Simulation summary

| Compound | Space group | Case | Functional | Remark | Result | experiment |
|---|---|---|---|---|---|---|
| Rb2SBr4 | I4/mmm, tetragonal | - | LDA | - | lowest zone-center optical phonon frequency (negative if imaginary) 21.86 cm⁻¹ | - |
| potassium mercury zinc fluoride (K2HgZn3F12) | C2/m, monoclinic | - | r2SCAN | - | Hg-5d N(E_F) per eV per Hg atom 0.27; Zn-3d N(E_F) per eV per Zn atom 0.41; F-2p N(E_F) per eV per F atom 0.24 | - |
| chalcopyrite CdSnAs2 | I-42d | - | r2SCAN | - | G_Hill 25.58 GPa; Young's modulus E in the Hill approximation 66.46 GPa; second-order elastic constant C11 77.58 GPa; second-order elastic constant C12 43.81 GPa; second-order elastic constant C13 44.44 GPa; second-order elastic constant C33 75.45 GPa | Young's modulus 75.3 GPa |
| calcium cobalt carbide (Ca3CoC4) | C2/m, monoclinic | (100) plane strained biaxially by +0.5% | PBEsol | - | lowest zone-center optical phonon frequency (negative if imaginary) 77.23 cm⁻¹ | - |
| Na2CaMoF8 | Pmmm | - | r2SCAN+U | - | a-axis electron effective mass 0.68 m₀; electron effective mass along the b axis 25 m₀ | - |
| Ca2TeSe | R-3m, rhombohedral | temp. 300 K | r2SCAN+rVV10 | - | ω at 50% κ_ph accumulation (100 nm grains) 73 cm⁻¹; ω at 90% κ_ph accumulation (100 nm grains) 158 cm⁻¹ | - |
| gallium vanadium oxide (GaV3O9) | C2/c, monoclinic | hole transport | r2SCAN + SOC | The holes are so heavy that they may hop rather than move in bands, which the calculation assumes | absolute Seebeck coefficient S(T = 900 K) at doping level N = 1e+18 cm⁻³ 818 μV K⁻¹; absolute Seebeck coefficient S(T = 900 K) at doping level N = 1e+19 cm⁻³ 620 μV K⁻¹; absolute Seebeck coefficient S(T = 900 K) at doping level N = 1e+20 cm⁻³ 421 μV K⁻¹; absolute Seebeck coefficient S(T = 900 K) at doping level N = 1e+21 cm⁻³ 222 μV K⁻¹ | - |
| indium tin fluoride (InSnF3) | Cmc2_1, orthorhombic | - | r2SCAN+rVV10 | - | mean net atomic charge of In from Bader analysis 0.88 e; mean net atomic charge of Sn from Bader analysis 1.56 e; mean net atomic charge of F from Bader analysis -0.81 e | - |